Calculated properties

CsCl-type YIn / DFT-LDA / unit cell volume (Z = 1): 49.06 Å³ / volume per atom: 24.53 Å³
InCuPt₂ [Pmmm, no. 47] / AM05 / unit cell volume (4 atoms): 60.18 Å³ / volume per atom: 15.05 Å³
Y₂PS [C2/m, no. 12] / vdW-DF3-opt1 / unit cell volume (Z = 2): 172.2 Å³
Sr3Pd7B2 [R-3m] / r²SCAN / unit cell volume (hexagonal axes, Z = 3): 634.0 Å³
aluminum nitride (AlN) [F4̄3m, no. 216] / HSE / unit cell volume (8 atoms): 83.18 Å³
Ni5I2O12 [P1] / r2SCAN+rVV10 / unit cell volume (19 atoms): 200.3 Å³
LiPd₂Mn [Fm3̄m, no. 225] / DFT-LDA / unit cell volume: 208.9 Å³ / number of atoms in the cell: 16 / volume per atom: 13.05 Å³
Pt₇GeSi [P3m1, no. 156] / GGA-PBE / unit cell volume: 141.1 Å³ / number of atoms in the cell: 9
PdTlPb [Cmce] / r²SCAN / unit cell volume (Z = 8): 576.7 Å³
TaMo2Cr [F-43m] / r²SCAN / unit cell volume: 242.2 Å³ / number of atoms in the cell: 16
ReSnCl₈ [P2, no. 3] / r2SCAN+rVV10 / unit cell volume (Z = 1): 255.5 Å³ / volume per atom: 25.55 Å³
In₁₆WTi₄₇ [Cm, no. 8] / r²SCAN / unit cell volume (128 atoms): 2337 Å³
AlY₂Ca [Immm, no. 71] / r²SCAN / unit cell volume (Z = 2): 239.4 Å³ / volume per atom: 29.93 Å³
Ag₄Si [Im3̄m, no. 229] / HISS / unit cell volume: 204.8 Å³ / number of formula units Z: 2
silver tetracyanoborate (AgBC₄N₄) [P4̄3m, no. 215] / ωB97X / unit cell volume: 194.9 Å³ / number of formula units Z: 1
AcCsS₂ [P6₃/mmc, no. 194] / GGA-PBEsol / unit cell volume: 269.6 Å³ / number of atoms in the cell: 8
Mo₂WTaSi₈ [Pmmm, no. 47] / GGA-PBEsol / unit cell volume: 163.0 Å³ / number of atoms in the cell: 12
HoKS₂ [R3̄m, no. 166] / r2SCAN+rVV10 / unit cell volume (hexagonal axes): 301.3 Å³ / number of atoms in the cell: 12
lead nickel tungstate (Pb₂NiWO₆) [R3, no. 146] / r2SCAN+U / unit cell volume (hexagonal axes): 378.6 Å³ / number of atoms in the cell: 30
Sr2Ca2PBiO [I4mm] / r²SCAN / unit cell volume: 369.1 Å³ / number of formula units Z: 2
CuAuSb₂ [P3̄m1, no. 164] / PET-OMat-S (machine-learned potential) / unit cell volume (Z = 1): 88.30 Å³ / volume per atom: 22.07 Å³
Bi₃La₂Ba₃ [P4̄m2, no. 115] / PET-OMAD-S (machine-learned potential) / unit cell volume: 307.3 Å³ / number of formula units Z: 1
Zn₃TeN₄ [I4̄2m, no. 121] / DFT-LDA / unit cell volume (Z = 2): 197.1 Å³
RbScHgBr6 [P312] / r²SCAN / unit cell volume: 332.3 Å³ / number of formula units Z: 1
NiZrSi₂ [Pmn2₁, no. 31] / SevenNet-0 (machine-learned potential) / unit cell volume: 115.4 Å³ / number of atoms in the cell: 8 / volume per atom: 14.43 Å³
Sn₂CuAg₅ [Pmm2, no. 25] / GGA-PBEsol / unit cell volume: 139.9 Å³ / number of formula units Z: 1
Al₅Cu₄Pt [C2/m, no. 12] / GGA-PBE / unit cell volume: 290.8 Å³ / number of atoms in the cell: 20
TbCsS₂ [R3̄m, no. 166] / r²SCAN / unit cell volume (hexagonal axes): 353.5 Å³ / number of formula units Z: 3 / volume per atom: 29.46 Å³
Bi₄Ag₂Mg₂Sr₃ [P3̄m1, no. 164] / r²SCAN / unit cell volume: 343.1 Å³ / number of formula units Z: 1
AlB2-type plutonium diboride / r²SCAN (remark: not the ground state) / unit cell volume: 35.51 Å³ / number of formula units Z: 1
bcc iron / GGA-PBE / unit cell volume: 22.97 Å³ / number of atoms in the cell: 2
SiB₄P₃ [P4̄3m, no. 215] / r²SCAN / unit cell volume: 95.28 Å³ / number of atoms in the cell: 8 / volume per atom: 11.91 Å³